Calculated properties

DFT-r2SCAN predicts that amorphous CuHf alloy (remark: a learned potential made the glass; this method failed its lab check) has a total thermal conductivity (100 K) of 1.71 W/(m K), a total thermal conductivity (150 K) of 2.41 W/(m K), a total thermal conductivity (200 K) of 3.10 W/(m K), a total thermal conductivity (250 K) of 3.78 W/(m K), a total thermal conductivity (400 K) of 5.83 W/(m K) and a total thermal conductivity (500 K) of 7.21 W/(m K).